formula, space group, method, birefringence, refractive index
scheelite-type LiBiF₄, -, "r²SCAN, of the electrons alone, at long wavelengths", 0.082, 1.665
hexagonal Ba₅V₃O₁₃ (barium vanadium oxide), P6₃/m, "HSE06, on the structure from r²SCAN, of the electrons alone, at long wavelengths", 0.026, 1.779
monoclinic Na₂Sb₄O₇, C2/c, "r²SCANh, of the electrons alone, at long wavelengths", 0.159, 1.897
cubic sodium tetraselenoantimonate, -, "HSEsol, of the electrons alone, at long wavelengths", 0.000, 2.288